Computed values

Formula	Symmetry	Method	Remark	Bulk over shear modulus	Longitudinal sound speed [km/s]	Transverse sound speed [km/s]	Mean sound speed [km/s]	Debye temperature [K]	Minimum lattice thermal conductivity [W/(m K)]	measured
Hf5MnRh4	#123	DFT (r2SCAN)	metallic, and in good metals electrons carry most of the heat	3.10	4.47	2.12	2.39	277	0.74	-
ScAuSb2	Cm	DFT (r2SCAN)	metallic, and in good metals electrons carry most of the heat	3.31	3.60	1.67	1.88	197	0.48	-
CsAuTe	#51	r2SCAN+rVV10	-	2.30	2.02	1.06	1.19	104	0.20	-
GeO2	#119	DFT (r2SCAN)	-	1.50	3.92	2.33	2.58	298	0.72	GeO2 (rutile, P42/mnm): longitudinal speed of sound 8.56 km/s (293 K, Hill average of single-crystal elastic constants, ultrasonic pulse), transverse speed of sound 4.902 km/s (293 K, Hill average of single-crystal elastic constants, ultrasonic pulse); GeO2 (tetragonal, P42/mnm): Debye temperature 870 K